| crystal | symmetry | functional | remark | result |
|---|---|---|---|---|
| iron(111) (Im-3m) on carbon(111) (Fd-3m), lattice match 4 | - | r2SCAN+rVV10 | - | shortest nearest-neighbor distance across the interface 1.92 angstrom |
| AgAu4InSn2 | Pmm2 | PET-MAD-S 1.6 (machine-learned potential) | doubtful: it relaxed to a cell whose proportions differ from the given one's by over 8% | frequency of the lowest Γ-point optical mode (negative values denote imaginary frequencies) -32.96 cm^-1 |